compound & space group & functional & result \\
\hline
GeSi6C & R3m, rhombohedral & r2SCAN & volume of the unit cell (hexagonal axes, 24 atoms) 434.8 Å³; volume per atom 18.12 Å³ \\
In-La compound In3La & Pm-3m, cubic & PBEsol & unit-cell volume (4 atoms) 104.7 Å³ \\
sodium lithium gallium fluoride (Na2LiGaF6) & Fm-3m, cubic & LDA & unit cell volume (Z = 4) 426.8 Å³ \\
Ni-Cu-Ga compound Ni2CuGa & P4/mmm, tetragonal & r²SCAN+SOC & unit cell volume 45.25 Å³; number of formula units Z 1 \\
strontium aluminum germanide (Sr2Al3Ge) & P-6m2, hexagonal & r2SCAN & volume of the conventional unit cell 161.5 Å³; number of atoms in the cell 6; volume per atom 26.92 Å³ \\
Zr2BiAs & R-3m & r2SCAN & volume of the unit cell (hexagonal axes) 279.9 Å³; number of atoms in the cell 12 \\
NaLi5C3O9 & P1, triclinic & HSE06 & unit cell volume (Z = 1) 178.7 Å³ \\
Ir-Li compound Ir3Li & P4/mmm, tetragonal & r2SCAN & unit-cell volume 55.10 Å³; number of formula units Z 1 \\